Simulation summary

[r2SCAN meta-GGA] NbPt9Ga2 (P4/mmm): bulk modulus = 243 GPa
[Stillinger-Weber (force field)] Cd8SeTe7 (P-42m): bulk modulus = 44 GPa
[r2SCAN meta-GGA] CrPt2 (P4/mmm): bulk modulus = 223 GPa
[r2SCAN meta-GGA] Sc2BiSe (R-3m): bulk modulus = 73 GPa
[r2SCAN meta-GGA] IrZn2Ga (P63/mmc): bulk modulus = 144 GPa
[r2SCAN meta-GGA] Ba2PdCuSn4 (Amm2): bulk modulus = 54 GPa
[r2SCAN+U] La4FeGa3O12 (P-1): bulk modulus = 184 GPa
[r2SCAN+U] spinel CoFe2O4 (Fd-3m): bulk modulus = 183 GPa; vs expt.: bulk modulus = 179.4 GPa (inverse spinel, 298 K, reciprocal of measured compressibility)
[r2SCAN+U] CoNbO4 (C2/m): bulk modulus = 193 GPa
[r2SCAN meta-GGA] Ni2Pd3 (R-3m): bulk modulus = 181 GPa
[r2SCAN meta-GGA] NaScB2O5 (P21/c): bulk modulus = 71 GPa
[PET-OMat-S+D3(BJ) (machine-learned potential)] Cd4ZnTe5 (I-4m2): bulk modulus = 41 GPa
[r2SCAN meta-GGA] SrAg (Cmcm): bulk modulus = 30 GPa
[PET-MAD-S 1.6 (machine-learned potential)] Zn4Se3Te (Cm): bulk modulus = 56 GPa
[r2SCAN meta-GGA] Ni2PdSe2 (I4/mmm): bulk modulus = 103 GPa
[r2SCAN meta-GGA] Zr4NbC5 (C2/m): bulk modulus = 246 GPa
[MACE-MPA-0 (machine-learned potential)] In2Ga3N3As2 (R3m): bulk modulus = 77 GPa
[DFT (PBEsol)] NiPtPb3 (Pnma): bulk modulus = 89 GPa
[PET-MAD-S 1.6 (machine-learned potential)] Na2SnGeI6 (R3): bulk modulus = 6 GPa
[PET-MAD-S 1.6 (machine-learned potential)] Au6CdAg (Cmmm): bulk modulus = 107 GPa
[PET-OMat-S (machine-learned potential)] CoRhAg14 (Cmmm): bulk modulus = 97 GPa
[r2SCAN meta-GGA] TmRh3B2 (P6/mmm): bulk modulus = 231 GPa
[r2SCAN meta-GGA] magnesium orthotellurate (Mg3TeO6) (R-3): bulk modulus = 137 GPa
[PET-MAD-S 1.6 (machine-learned potential)] Hf12IrPt3 (Fm-3): bulk modulus = 127 GPa